WC-type VC
functional: PET-MAD-S 1.6 (machine-learned potential)
volume of the conventional unit cell: 18.10 Å³
number of formula units Z: 1

orthorhombic RhPdP (rhodium palladium phosphide) (Pnma, #62)
functional: r²SCAN
unit cell volume (12 atoms): 165.5 Å³
volume per atom: 13.79 Å³

rhombohedral Tl2PbO2 (thallium lead oxide) (R-3m, #166)
functional: optB86b-vdW
volume of the conventional unit cell (hexagonal axes): 317.6 Å³
number of atoms in the cell: 15

monoclinic CaBr2 (calcium bromide) (C2/c, #15)
functional: r²SCAN+rVV10
unit cell volume: 800.9 Å³
number of formula units Z: 8

hexagonal WP (tungsten phosphide) (P63mc, #186)
functional: PET-MAD-S 1.6 (machine-learned potential)
unit-cell volume: 64.88 Å³
number of atoms in the cell: 4
volume per atom: 16.22 Å³

rhombohedral Ac3N2 (actinium nitride) (R-3m, #166)
functional: r²SCAN+rVV10
volume of the conventional unit cell (hexagonal axes): 387.3 Å³
number of atoms in the cell: 15
volume per atom: 25.82 Å³

PtCuAl (P-3m1)
functional: HSE12
unit cell volume (6 atoms): 82.30 Å³

zinc-blende MnSe
functional: r²SCAN
unit cell volume: 199.3 Å³
number of formula units Z: 4
volume per atom: 24.91 Å³